First-principles data

At the BEEF-vdW level, AgSc2AsSe2 [I-4m2] shows a lowest optical phonon at the zone centre (negative if imaginary) of 29.76 cm⁻¹.
According to DFT-HSE06, C4H8ClCuOS [P21/c] has a calculated band gap of 4.66 eV.
At the DFT-r2SCAN level, Cu2Pt [P-3m1] shows a bulk modulus of 194 GPa.
At the DFT-HSE06 level, Sm3InS6 [Pnnm] (remark: 4f levels left out) shows a calculated band gap of 1.75 eV.
According to MACE-MPA-0 (machine-learned potential), TaV2Mn3 [P4/mmm] has a bulk modulus of 248 GPa.
At the DFT-r2SCAN level, Ti9O2N4(11-23) surface [P-3c1] (top layer a half layer of O2N4, then 9 Ti) shows a tensile surface stress averaged over directions of 1.2 N/m.
According to PET-OMat-S (machine-learned potential), Si3CSn2 [Imm2] has a volume of 21.0 Å³ per atom.
According to r2SCAN+rVV10, CrZrTe4 [P2/m] has a states at the Fermi level per eV per atom of its element (Cr 3d) of 0.29, a states at the Fermi level per eV per atom of its element (Zr 4d) of 0.23, a states at the Fermi level per eV per atom of its element (Te 5s) of 0.007 and a states at the Fermi level per eV per atom of its element (Te 5p) of 0.42.
According to DFT-r2SCAN, MgHgZn2Se4 [P-4m2] has a volume of 25.2 Å³ per atom.
At the RS-DDH level, a neutral missing Li atom (v_Li) (site 2 of 5) in Li8TeSe3O16 [P2] (28-atom supercell) shows a calculated widest gap near the Fermi level of 3.147 eV, a calculated gap between filled and empty levels of 3.147 eV, a net spin moment of the cell of 1 μB and a largest spin moment on one atom of 0.691 μB.
At the DFT-r2SCAN level, Rh2TiAl [Fm-3m] shows a plasma frequency of 3.63 eV, a rms Fermi velocity of 3.14 ×10⁵ m/s and a resistivity times mean free path of 12.4 ×10⁻¹⁶ Ω m².
At the DFT-r2SCAN level, RhGaAl4 [I4_1/amd] shows a states at the Fermi level per eV per atom of its element (Rh 4d) of 0.21, a states at the Fermi level per eV per atom of its element (Ga 4s) of 0.023, a states at the Fermi level per eV per atom of its element (Ga 4p) of 0.30 and a states at the Fermi level per eV per atom of its element (Al 3p) of 0.25.